First-principles data

Ca(BF4)F [C2/c, monoclinic] was studied in r2SCAN meta-GGA, where its nearest neighbours (B–F) equals 1.39 Å and its nearest neighbours (Ca–F) equals 2.14 Å.